- La2MgIr3Al4 [P-4m2]: r2SCAN meta-GGA resistivity–mean free path product along the worst axis 36.3 ×10⁻¹⁶ Ω m²
- hexagonal AgCuAl2O4 [P-6m2]: r2SCAN meta-GGA (remark: signs depend on the cell's orientation) e22 0.02 C/m²
- tetragonal Ti3Pd4Sb4 [I-42m], conduction electrons: r²SCAN+SOC (remark: The undoped crystal's own electrons and holes change the coefficient by 10 μV/K or more up to 10¹⁸ per cm³ at 600 K and up to 10²⁰ at 900 K, and the second set's often at heavier doping and lower temperature too. Those values, of which some even have their sign reversed, hang on the gap, and on giving electrons and holes the same relaxation time) 600 K Seebeck coefficient when doped to 1e+18 carriers per cubic centimeter -519 μV/K, 600 K Seebeck coefficient when doped to 1e+19 carriers per cubic centimeter -534 μV/K, 600 K Seebeck coefficient when doped to 1e+20 carriers per cubic centimeter -342 μV/K, 600 K Seebeck coefficient when doped to 1e+21 carriers per cubic centimeter -164 μV/K
- cubic InO [Pm-3m]: r2SCAN meta-GGA ΔH_f -0.46 eV atom⁻¹
- Rb3LaU2Se6 [C2/m]: r²SCAN+rVV10 shifted to the HSE06 gap refractive index for 589 nm light polarised at an angle of 20° to the b-axis 1.70, n (λ = 589 nm, E at 20° to a) 1.73, index of refraction at 589 nm for light polarized perpendicular to the ab-plane 2.22
- CaPdZn11 [P-1], neutral Zn vacancy (site 4 of 7), 26-atom cell: r²SCAN+SOC mean density of states in a window of roughly ±0.4 eV centred on E_F 0.324 states/eV per atom
- MnCo5Ga6 [Immm]: r2SCAN meta-GGA (remark: metallic, and in good metals electrons carry most of the heat) B/G 2.39, longitudinal sound velocity 5.40 km s⁻¹, shear wave velocity 2.80 km s⁻¹, average sound speed v_avg 3.13 km s⁻¹, Debye temp. 406 K, minimum phonon thermal conductivity 1.2 W/m·K
- ScCu8Au3 [P3m1]: r2SCAN meta-GGA main component V_zz of the EFG tensor at Sc -1.27 ×10²¹ V/m², electric field gradient asymmetry η at the scandium nucleus 0.00, absolute value of the nuclear quadrupole coupling constant of scandium 6.76 MHz, frequency of the uppermost Sc NQR line 1.45 MHz
- 4H-SiC/Sr0.6Y0.4O1.2 interface: dielectric-dependent PBE0 (remark: a learned potential made the glass) calculated electronic band gap of the insulating layer 4.92 eV
- tetragonal Ti2RhPd9 [P4/mmm]: r²SCAN+SOC magnetocrystalline anisotropy constant 1.56 MJ/m³, magnetic anisotropy energy (MAE) 1.7 meV per magnetic atom
- monoclinic CsRbZn2I6 [Cm]: DFT (PBEsol) (remark: doubtful: it relaxed to a cell whose proportions differ from the given one's by over 8%) mean electronic dielectric constant ε_∞ 3.791, static refractive index n(0) averaged over directions 1.947
- Sr2InGeSe5 [Cmc21]: r²SCAN+rVV10 ΔH_f -1.31 eV atom⁻¹
- monoclinic Ba2ZnSbN [P21/m], p-type conduction: r²SCAN+SOC (remark: The undoped crystal's own electrons and holes change the coefficient by 10 μV/K or more up to 10¹⁸ per cm³ at 600 K and up to 10¹⁹ at 900 K, and the second set's often at heavier doping and lower temperature too. Those values hang on the gap, and on giving electrons and holes the same relaxation time. r2SCAN usually makes a gap too narrow. HSE06 gives these bands a gap of 0.96 eV) 900 K Seebeck coefficient when doped to 1e+18 carriers per cubic centimeter 236 μV/K, 900 K Seebeck coefficient when doped to 1e+19 carriers per cubic centimeter 346 μV/K, 900 K Seebeck coefficient when doped to 1e+20 carriers per cubic centimeter 200 μV/K, 900 K Seebeck coefficient when doped to 1e+21 carriers per cubic centimeter 44 μV/K
- beta-BaZn2P2: r2SCAN meta-GGA pressure coefficient of the band gap dE_g/dP -37.2 meV/GPa, calculated V(dE_g/dV) 2.25 eV, modulus of hydrostatic compression 60.5 GPa
- triclinic C8H13CdCl2N5O4 [P-1]: r²SCAN+rVV10 electron effective mass parallel to the layers 9.4 mₑ, electron density-of-states effective mass 8.2 mₑ, effective density of states in the conduction band at room temperature 5.9e+20 cm⁻³, energy separation between the two lowest conduction bands 0.04 eV, m_h* 29 mₑ, effective hole mass in the layer plane 25 mₑ
- Cd2Zn3Te5 [I-4m2]: rVV10 hole effective mass (harmonic mean over directions) 0.118 mₑ